Q: What does r2SCAN+U give for MgCoFe₄O₈ (No. 160) (at 600 K)?
A: The cubic forces at classical thermal displacements percent of harmonic is 23, the four phonon percent of heat carrying phonons scattering is 8 and the tunnelling percent of conductivity is 8.

Task: estimate the DFT-r2SCAN result for Co₃Ru (No. 187) (at 300 K).
Answer: cubic forces at classical thermal displacements percent of harmonic 17, four phonon percent of heat carrying phonons scattering 13 and tunnelling percent of conductivity 2

Task: estimate the r2SCAN+rVV10 result for Al₂Te₂Se (No. 44) (at 300 K).
Answer: cubic forces at classical thermal displacements percent of harmonic 18, four phonon percent of heat carrying phonons scattering 18 and tunnelling percent of conductivity 1

Q: What does DFT-r2SCAN give for ordered Mg₀.₅Hg₀.₅O (No. 15) (at 300 K)?
A: The cubic forces at classical thermal displacements percent of harmonic is 17, the four phonon percent of heat carrying phonons scattering is 9 and the tunnelling percent of conductivity is 3.

Q: What does DFT-r2SCAN give for bridgmanite (MgSiO₃) (at 600 K)?
A: The cubic forces at classical thermal displacements percent of harmonic is 14, the four phonon percent of heat carrying phonons scattering is 12 and the tunnelling percent of conductivity is 19.

Task: estimate the DFT-r2SCAN result for Gd₄Zr₃O₁₂ (No. 2) (at 300 K).
Answer: cubic forces at classical thermal displacements percent of harmonic 14, four phonon percent of heat carrying phonons scattering 4 and tunnelling percent of conductivity 8

Q: What does r2SCAN+U give for Mg₂Mn(PO₄)₂ (No. 14) (at 300 K)?
A: The cubic forces at classical thermal displacements percent of harmonic is 13, the four phonon percent of heat carrying phonons scattering is 9 and the tunnelling percent of conductivity is 7.

Q: What does DFT-r2SCAN give for Ba₃MgPtO₆ (No. 167) (at 300 K)?
A: The cubic forces at classical thermal displacements percent of harmonic is 16, the four phonon percent of heat carrying phonons scattering is 5 and the tunnelling percent of conductivity is 7.

Q: What does DFT-r2SCAN give for Cu2Cr3HfS8 (Pmna) (at 600 K)?
A: The cubic forces at classical thermal displacements percent of harmonic is 26, the four phonon percent of heat carrying phonons scattering is 12 and the tunnelling percent of conductivity is 7.

Q: What does r2SCAN+rVV10 give for RbYTe₂ (No. 194) (at 300 K)?
A: The cubic forces at classical thermal displacements percent of harmonic is 21, the four phonon percent of heat carrying phonons scattering is 10 and the tunnelling percent of conductivity is 3.

Task: estimate the DFT-r2SCAN result for BiPt₃O₈ (No. 186) (at 300 K).
Answer: cubic forces at classical thermal displacements percent of harmonic 12, four phonon percent of heat carrying phonons scattering 3 and tunnelling percent of conductivity 3

Task: estimate the DFT-r2SCAN result for EuHfS3 (Pnma) (at 300 K).
Answer: cubic forces at classical thermal displacements percent of harmonic 18, four phonon percent of heat carrying phonons scattering 13 and tunnelling percent of conductivity 8

Task: estimate the r2SCAN+U result for Ca₂V₃O₈ (No. 173) (at 300 K).
Answer: cubic forces at classical thermal displacements percent of harmonic 16, four phonon percent of heat carrying phonons scattering 8 and tunnelling percent of conductivity 29

Q: What does DFT-r2SCAN give for MgCr2S4 (Fd-3m) (at 300 K)?
A: The cubic forces at classical thermal displacements percent of harmonic is 16, the four phonon percent of heat carrying phonons scattering is 4 and the tunnelling percent of conductivity is 2.

Task: estimate the DFT-r2SCAN result for stenonite (Sr₂Al(CO₃)F₅) (at 300 K).
Answer: cubic forces at classical thermal displacements percent of harmonic 14, four phonon percent of heat carrying phonons scattering 13 and tunnelling percent of conductivity 28

Q: What does DFT-r2SCAN give for ordered Mg₀.₅Cd₀.₅S (No. 141) (at 300 K)?
A: The cubic forces at classical thermal displacements percent of harmonic is 21, the four phonon percent of heat carrying phonons scattering is 15 and the tunnelling percent of conductivity is 13.